AM05 predicts that monoclinic Tl₂PbCl₄ in C2/m, monoclinic has a unit cell volume (14 atoms) of 495.3 Å³.

r²SCAN gives monoclinic K₅Eu₂Si₄O₁₃F in P2₁/m, monoclinic a unit cell volume of 762.5 Å³ and a number of atoms in the cell of 50.